Computed values

According to rVV10, orthorhombic ClGa in Cmcm, orthorhombic (+1.6% axial strain along [001] at fixed cross-section) (remark: without LO-TO splitting) has a highest Γ-point phonon frequency of 283 cm^-1.